Computed values

Within GGA-PBEsol, In5NAs3Sb (space group R3m) (at 2 GPa) is found to have an atomic volume of 26 A^3/atom. trigonal Zn<sub>6</sub>PtCa<sub>2</sub> (space group No. 164) was studied in r²SCAN, where its partial DOS of Ca 3d states at E<sub>F</sub> per eV and Ca atom equals 0.46, its partial DOS of Pt 5d states at E<sub>F</sub> per eV and Pt atom equals 0.20 and its partial DOS of Zn 3d states at E<sub>F</sub> per eV and Zn atom equals 0.007. Within r²SCAN, monoclinic Rh<sub>4</sub>GeSb<sub>3</sub> (space group No. 6) is found to have a volume-specific absorption cross-section σ<sub>abs</sub>/V of a small sphere in H₂O (400–700 nm) of 12 μm²/μm³ and a volume-specific absorption cross-section σ<sub>abs</sub>/V of a small sphere in H₂O (700–1350 nm) of 3.8 μm²/μm³. Within r2SCAN+rVV10, the tetragonal NbNa<sub>3</sub>S<sub>4</sub> (110) surface (space group No. 114) is found to have a γ<sub>surf</sub> of 0.4 J m-2. Within r²SCAN, orthorhombic GaIrRhCa<sub>2</sub> (space group No. 44) is found to have an elastic tensor component C<sub>11</sub> of 158 GPa, an elastic tensor component C<sub>12</sub> of 51.7 GPa, an elastic tensor component C<sub>13</sub> of 100 GPa, an elastic tensor component C<sub>22</sub> of 124 GPa, an elastic tensor component C<sub>23</sub> of 45.9 GPa and an elastic tensor component C<sub>33</sub> of 190 GPa. Within r²SCAN, hexagonal Al<sub>4</sub>Zn<sub>2</sub>Ba<sub>3</sub> (space group No. 187) is found to have a partial DOS of Ba 5d states at E<sub>F</sub> per eV and Ba atom of 0.58, a partial DOS of Zn 3d states at E<sub>F</sub> per eV and Zn atom of 0.009 and a partial DOS of Al 3p states at E<sub>F</sub> per eV and Al atom of 0.53. Interstitial Ca in CaH2P2O7 (space group C2/c) (in the growth that favours it most) was studied in r2SCAN with HSE06 band edges (remark: further charges may be stable), where its formation energy ΔE<sub>f</sub> with the Fermi level at the center of the bandgap equals 4.01 eV. triclinic C<sub>14</sub>H<sub>14</sub>CdO<sub>8</sub> (space group No. 2) was studied in r2SCAN+rVV10, where its H–O nearest-neighbor distance equals 0.97 Å, its H–C nearest-neighbor distance equals 1.08 Å, its C–O nearest-neighbor distance equals 1.24 Å, its minimum C–C interatomic distance equals 1.37 Å and its Cd–O nearest-neighbor distance equals 2.28 Å. Within r2SCAN with HSE06 band edges, Co on Zr's site in Ca3ZrSi2O9 (space group P21/c) is found to have a PL FWHM (300 K, hole capture, initial charge -2) of 0.71 eV. GaAs0.625P0.375/In0.0625Al0.9375P on In0.0625Al0.9375P(001) was studied in HSE06 + spin-orbit coupling, where its conduction band lineup (In<sub>0.0625</sub>Al<sub>0.9375</sub>P measured from GaAs<sub>0.625</sub>P<sub>0.375</sub>) equals -0.570 eV, its valence band lineup (GaAs<sub>0.625</sub>P<sub>0.375</sub> measured from In<sub>0.0625</sub>Al<sub>0.9375</sub>P) equals 0.968 eV, its calculated bandgap of GaAs<sub>0.625</sub>P<sub>0.375</sub> equals 1.830 eV and its calculated bandgap of In<sub>0.0625</sub>Al<sub>0.9375</sub>P equals 2.228 eV. Within r2SCAN+rVV10, triclinic dinitrogen tetroxide (N<sub>2</sub>O<sub>4</sub>) (space group No. 2) is found to have a N–O nearest-neighbor distance of 1.19 Å. Within HSE, hexagonal Sr<sub>3</sub>BN<sub>3</sub> (space group No. 176) is found to have an E<sub>form</sub> of -0.8 eV/atom.